At the DFT (LDA) level, Li2N2SO5 in C2 shows a cell volume V of 213.2 Å³ and a number of formula units Z of 2.
According to DFT-r2SCAN, La3ZrZn4 in P4/mmm has a cell volume V (8 atoms) of 192.7 Å³.
According to DFT-HSE06, Ruddlesden-Popper Ba$_2$ZrO$_4$ has a cell volume V of 235.3 Å³ and a number of formula units Z of 2.
At the MACE-MPA-0 (machine-learned potential) level, CrRh$_2$ in I4/mmm shows a cell volume V of 81.39 Å³ and a number of atoms in the cell of 6.
According to PET-OMat-S (machine-learned potential), Sc$_4$Ir$_2$In in C2/m has a cell volume V (14 atoms) of 283.5 Å³ and a volume per atom of 20.25 Å³.
At the PET-MAD-S 1.6 (machine-learned potential) level, La$_4$CSeS$_2$ in P2/m shows a cell volume V (Z = 1) of 201.9 Å³.
At the DFT-PBEsol level, Ba2GeSi in Amm2 shows a cell volume V of 248.9 Å³ and a number of atoms in the cell of 8.
At the DFT-r2SCAN level, TlSrRhF$_6$ in Imma shows a cell volume V (Z = 4) of 604.4 Å³ and a volume per atom of 16.79 Å³.
According to DFT-r2SCAN, Mn$_2$FeSn in F-43m has a cell volume V (16 atoms) of 238.6 Å³ and a volume per atom of 14.91 Å³.
At the r2SCAN+rVV10 level, FeCo$_4$Al in C2/m shows a cell volume V (12 atoms) of 135.5 Å³ and a volume per atom of 11.29 Å³.
At the DFT-r2SCAN level, MoOs$_3$ in Pm-3m shows a cell volume V (Z = 1) of 57.64 Å³.
At the MACE-MPA-0 (machine-learned potential) level, AcOH in R-3m shows a cell volume V (hexagonal axes) of 328.4 Å³ and a number of formula units Z of 6.